Laboratory data

According to lab measurements, Sb2Te3 (tellurantimony, tellurobismuthite type, R-3m, hexagonal axes, 15 atoms per cell) has a cell volume of 475.5 Å³.